Simulation summary

We ran r²SCAN on orthorhombic calcium titanate [Pnma] and found that its Frohlich coupling (hole) is 4.4 and its Frohlich coupling (electron) is 2.1.
We ran r²SCAN on calcite-type ScBO3 [R-3c] and found that its Frohlich coupling (hole) is 4.6 and its Frohlich coupling (electron) is 3.3.